First-principles data

Compound	Symmetry	Theory	Branch-point energy relative to the valence band maximum [eV]
Al2SbAs	I-42d	an estimate of the branch point (r2SCAN+rVV10)	0.52